Simulation summary

formula & space group & functional & result \\
\hline
GeSiAs2O & Cc & PET-MAD-S 1.6 (machine-learned potential) & cell volume V 416.2 Å³; number of atoms in the cell 20 \\
NiPtCo$_{2}$Al$_{8}$ & P422, no. 89 & MACE-MPA-0 (machine-learned potential) & unit cell volume 174.3 Å³; number of formula units Z 1; volume per atom 14.52 Å³ \\
sulvanite-type copper tantalum selenide & - & rSCAN & unit cell volume (8 atoms) 182.6 Å³ \\
ZrNb2W & P4/mmm & PBEsol & cell volume 72.00 Å³; number of formula units Z 1; volume per atom 18.00 Å³ \\
Ta$_{4}$MnSi$_{3}$ & I4/mcm, no. 140 & r2SCAN & conventional cell volume 482.6 Å³; number of formula units Z 4 \\
Mg$_{3}$Ga$_{2}$Se$_{6}$ & R3, no. 146 & r2SCAN & unit-cell volume (hexagonal axes, 33 atoms) 875.8 Å³ \\
HfSn$_{3}$S$_{5}$Se$_{3}$ & Pm, no. 6 & r²SCAN+D3(BJ) & unit cell volume 291.5 Å³; number of formula units Z 1 \\
LaTaC$_{2}$ & Pnma, no. 62 & r2SCAN & unit-cell volume (16 atoms) 250.7 Å³; volume per atom 15.67 Å³ \\
Sr$_{3}$TlMnO$_{6}$ & C2/c, no. 15 & PBE+U & cell volume V (44 atoms) 651.2 Å³ \\
Pd$_{2}$GaSi & P4/mmm, no. 123 & PET-OMat-S (machine-learned potential) & cell volume V 59.07 Å³; number of formula units Z 1 \\
half-Heusler ScPtSb & - & PBEsol & unit cell volume 251.4 Å³; number of atoms in the cell 12 \\
ZnGa$_{2}$SiP$_{4}$ & I$\bar{4}$2m, no. 121 & SCAN+rVV10 & conventional cell volume 310.0 Å³; number of atoms in the cell 16; volume per atom 19.38 Å³ \\
K$_{3}$TaSeTe$_{3}$ & R3m, no. 160 & r2SCAN & volume of the unit cell (hexagonal axes, Z = 3) 914.7 Å³ \\
Ba$_{16}$Zr$_{12}$Ti$_{3}$SiO$_{48}$ & I4mm, no. 107 & r²SCANh & unit cell volume (160 atoms) 2256 Å³ \\
Hg$_{4}$SSe$_{2}$Te & C2/m, no. 12 & r2SCAN & volume of the conventional unit cell 388.8 Å³; number of atoms in the cell 16 \\
RuRhAl$_{2}$ & Fm$\bar{3}$m, no. 225 & LDA & unit cell volume 205.8 Å³; number of formula units Z 4 \\
In$_{3}$GeO$_{6}$ & R$\bar{3}$, no. 148 & r2SCAN & cell volume V (hexagonal axes) 755.4 Å³; number of atoms in the cell 60 \\
SnGeSi$_{4}$ & C222, no. 21 & GFN1-xTB (tight binding) & unit cell volume (Z = 4) 570.4 Å³; volume per atom 23.77 Å³ \\
BaPt$_{2}$Si & P6$_{3}$/mmc, no. 194 & PBEsol & cell volume 177.2 Å³; number of formula units Z 2; volume per atom 22.15 Å³ \\
MgPb$_{3}$Se$_{4}$ & P$\bar{4}$3m, no. 215 & mBEEF & unit-cell volume 290.4 Å³; number of atoms in the cell 8 \\
CdSnSeO6 & P312 & LDA & conventional cell volume 106.7 Å³; number of atoms in the cell 9 \\
Ga$_{3}$AlAs$_{4}$ & Pm, no. 6 & GFN1-xTB (tight binding) & cell volume 374.5 Å³; number of formula units Z 2 \\
BeMgGe2N4 & Ama2 & SevenNet-0 (machine-learned potential) & unit cell volume 342.9 Å³; number of formula units Z 4 \\
CuAlO2 & I-42d & PBEsol & volume of the conventional unit cell 173.3 Å³; number of formula units Z 4 \\
Cu4Ge3SiO12 & Pmm2 & r²SCAN+U+rVV10 & unit-cell volume 230.8 Å³; number of formula units Z 1 \\
ScCoC$_{2}$ & Amm2, no. 38 & SevenNet-l3i5 (machine-learned potential) & cell volume 85.11 Å³; number of atoms in the cell 8 \\
B1 thorium(IV) carbide & - & r²SCAN+D4 & conventional cell volume 153.1 Å³; number of atoms in the cell 8 \\
famatinite Cu$_{3}$SbS$_{4}$ & I$\bar{4}$2m, no. 121 & r2SCAN & conventional cell volume (16 atoms) 309.7 Å³ \\
LaYMg$_{6}$ & P4/mmm, no. 123 & r²SCAN+D3(BJ) & volume of the conventional unit cell (Z = 1) 198.6 Å³ \\
Sn$_{4}$C$_{3}$Ge & P3m1, no. 156 & PBEsol & volume of the unit cell 147.7 Å³; number of formula units Z 1 \\
hafnium germanate & Cmmm, no. 65 & SevenNet-l3i5 (machine-learned potential) & volume of the unit cell 134.7 Å³; number of formula units Z 2 \\
Mo2GeSn & R-3m & HISS & cell volume (hexagonal axes) 518.7 Å³; number of atoms in the cell 24 \\